## silver
PET-OMAD-S (machine-learned potential) results
unit-cell volume: 66.41 Å³
number of atoms in the cell: 4
volume per atom: 16.60 Å³

## K2Mg2AsBi (space group P4mm)
r²SCAN results
cell volume V: 180.8 Å³
number of atoms in the cell: 6

## Zn2PbGeP4 (space group I-4)
r²SCAN results
conventional cell volume: 349.1 Å³
number of atoms in the cell: 16

## CsLaGeS4 (space group P21/m)
r²SCAN+rVV10 results
unit cell volume: 397.9 Å³
number of formula units Z: 2

## La2AcPuO8 (space group P2/m)
r²SCAN results
unit-cell volume (12 atoms): 182.5 Å³
volume per atom: 15.21 Å³

## Au3PS4 (space group I-42m)
HSE06 results
unit cell volume (16 atoms): 338.6 Å³

## Ba3Dy2P4S16 (space group Pbcn)
PBE0 results
unit cell volume: 2549 Å³
number of formula units Z: 4
volume per atom: 25.49 Å³

## Nb2S (space group P4/nmm)
PBEsol results
conventional cell volume (Z = 2): 99.18 Å³
volume per atom: 16.53 Å³

## GeSi3 (space group C2/m)
GFN1-xTB (tight binding) results
volume of the unit cell: 360.5 Å³
number of formula units Z: 4

## CaBiO2I (space group I4mm)
r²SCAN results
unit cell volume (10 atoms): 215.4 Å³

## CuRh2Se4 (space group Fd-3m)
PBEsol results
volume of the unit cell: 1070 Å³
number of formula units Z: 8

## Rb2K2AuICl2 (space group P2/m)
r²SCAN results
unit cell volume (8 atoms): 310.1 Å³
volume per atom: 38.76 Å³